Compound; Symmetry; Case; Theory; Remark; Result
At₂Pb; -; 2D form, 180°-twisted bilayer, At-on-At stacking; r2SCAN+rVV10; -; calculated smallest direct gap 2.430 eV
PtRu₂Ta₃; Pmma, no. 51; -; DFT (r2SCAN); -; "field gradient Vzz (Ru) 2.89 ×10²¹ V/m²; quadrupole coupling size (Ru) 32.1 MHz; highest NQR line (Ru) 8.85 MHz"
BCaNPd; P4/nmm, no. 129; -; DFT (r2SCAN); -; "colour CIELAB (L*) 63; colour CIELAB (a*) 5; colour CIELAB (b*) -2; colour CIELAB (C*) 5"
TlMgSbTe3; P21/m; -; r2SCAN+rVV10; -; formation energy -0.47 eV/atom
Cl₆Rb₂Rh; Fm-3m, no. 225; -; r2SCAN+rVV10; -; "reflectance (450 nm) 17 %; reflectance (550 nm) 13 %; reflectance (633 nm) 10 %; reflectance (650 nm) 10 %"
Ag₃NbS₄; P-43m, no. 215; -; r2SCAN+rVV10; -; volume 26.8 Å³/atom
orthorhombic perovskite O₃OsSr; -; -; DFT (r2SCAN); -; magnetic moment 0.40 μB/atom
Sc2InC; P63/mmc; (10-10) surface; r2SCAN+rVV10; -; work function 3.41 eV
Ga₂In₃Sn₂; C2/m, no. 12; (100) surface, 10.2-Å-thick slab; PBEsol+D3(BJ); -; density of states within about 0.2 eV of the Fermi level 0.493 states/eV per atom
Ga5P2AsSb2; Imm2; (010) surface, 8.1 Å film; r2SCAN+rVV10; -; surface ionization energy 4.84 eV
C18H12Br2S4; P21/c; -; r2SCAN+rVV10; -; "electron mass (along a) 1.5 m_e; electron mass (along b) 2.3 m_e; electron mass (normal to the ab plane) 6.0 m_e"
Cl₆K₃Mn; P2₁/c, no. 14; -; r2SCAN+U+rVV10; -; "hole mass (along b) 4.7 m_e; hole mass (along a) 6.8 m_e"
AgGeY; P-62m, no. 189; -; DFT (r2SCAN); -; bulk modulus 91 GPa
B₆MgTa₂; P6/mmm, no. 191; -; DFT (r2SCAN); -; "absorption of a small sphere in water (400 to 700 nm) 15 μm²/μm³; absorption of a small sphere in water (700 to 1350 nm) 4.7 μm²/μm³"
Be2SnSiAs4; I-4; Be vacancy, site 2c at 0 0.5 0.25; r2SCAN with HSE06 band edges; further charges may be stable; "transition level above valence band (+2/0) 0.05 eV; transition level below conduction band (+2/0) 1.27 eV; transition level above valence band (0/-2) 0.38 eV; transition level below conduction band (0/-2) 0.93 eV"
N₃Nd₂Zr₃; P2₁/m, no. 11; spin-restricted; DFT (r2SCAN); -; "density 7.15 g/cm³; states at Fermi level 0.556 per eV per atom"